Simulation summary

Sr4Ni4Sn2Si5Ge (Cm) was studied in r²SCAN, where its conventional cell volume (32 atoms) equals 636.9 Å³.
Within PBE+D3(BJ), CuGaSeTe (P-6m2) is found to have a conventional cell volume (Z = 2) of 196.1 Å³ and a volume per atom of 24.52 Å³.
Within GGA-PBEsol, Heusler ZrNi₂Ga (Fm3̄m, No. 225) is found to have a conventional cell volume (Z = 4) of 219.6 Å³.
GaAlP₂ (P3m1, No. 156) was studied in LDA, where its conventional cell volume equals 80.34 Å³ and its number of formula units Z equals 1.
Within r²SCAN+rVV10, Ga2GeS (I-42d) is found to have a conventional cell volume of 348.8 Å³, a number of atoms in the cell of 16 and a volume per atom of 21.80 Å³.
LiSrSeF (P4/nmm, No. 129) was studied in HSEsol, where its conventional cell volume equals 147.6 Å³ and its number of formula units Z equals 2.
Within SG4, Cu₄In₃Bi (Pmm2, No. 25) is found to have a conventional cell volume (8 atoms) of 150.2 Å³.
Within GGA-PBE, Ni₂ZrSi (P6₃/mmc, No. 194) is found to have a conventional cell volume (8 atoms) of 112.1 Å³.
Within r²SCAN, Ho₂Cu₄GaSi₃ (P4mm, No. 99) is found to have a conventional cell volume of 156.7 Å³ and a number of formula units Z of 1.
Within HSEsol, D023 HfAl₃ (I4/mmm, No. 139) is found to have a conventional cell volume (Z = 4) of 267.0 Å³.
Within r²SCAN, Ni5InGe (P4/mmm) is found to have a conventional cell volume of 89.74 Å³, a number of formula units Z of 1 and a volume per atom of 12.82 Å³.
Within r²SCAN, Cr₃N₂ (C2/m, No. 12) is found to have a conventional cell volume (30 atoms) of 290.4 Å³.
Within SCAN+rVV10, NbIr₂Al₅ (I4/mmm, No. 139) is found to have a conventional cell volume of 233.3 Å³, a number of formula units Z of 2 and a volume per atom of 14.58 Å³.
BaFe2Se4 (Cccm) was studied in r²SCAN, where its conventional cell volume equals 788.8 Å³ and its number of formula units Z equals 4.
Within r²SCAN+U, Mg₂MnOF₄ (Pnnm, No. 58) is found to have a conventional cell volume of 358.1 Å³ and a number of formula units Z of 4.
Within r²SCANh, SiTeS (P2₁/c, No. 14) is found to have a conventional cell volume (12 atoms) of 375.2 Å³.